DFT (PBEsol) gives Nd2Ti3O9 (space group C2/m) a PBEsol band gap excluding f states (at the Hubbard-I valence) of 2.3 eV.

vdW-DF-C09 predicts that Ca3SnN (space group Pm-3m) has a calculated bandgap of 0.0 eV.

DFT (r2SCAN) predicts that ZrTiGe (space group P4/nmm) has a largest local moment of 0.76 μB, a saturation magnetization of 0.19 T, a modulus of the electron spin polarization P(EF) of 12 % and a FM stabilisation energy against the most favourable competing order of 1.4 meV per magnetic atom.

DFT (r2SCAN) predicts that magnesium chromate (space group Cmcm) has an E_f of -2.3 eV per atom. In experiments on MgCrO4 (phase not stated), the formation enthalpy is -318.3 kcal/mol, or -2.3 eV/atom.

DFT (PBEsol) predicts that ordered Mg0.5Zn0.5O (space group R-3m) (+1.6% uniaxial strain parallel to [1-100]) has a G_VRH of 82.10 GPa, a Young's modulus (Voigt–Reuss–Hill average) of 211.5 GPa, an E_strained − E_unstrained of 1.551 meV per atom, a uniaxial stress (tension positive) of 3.665 GPa and a polycrystalline Poisson's ratio ν (Hill average) of 0.288.

DFT (r2SCAN) predicts that Ag5Fe3Al2S10 (space group C222) has a largest local moment of 3.49 μB, a saturation magnetization of 0.00 T and a FM stabilisation energy against the most favourable competing order of -333 meV per magnetic atom.

PBE+D3(BJ) gives a sheet of SnGeS2Se2 (space group Pm) (2-layer-thick film) a cleavage energy of 0.4 J m-2.

rVV10 predicts that a sheet of GeBi2Te4 (space group R3m) (1-layer-thick film) has a cleavage energy of 0.5 J m-2.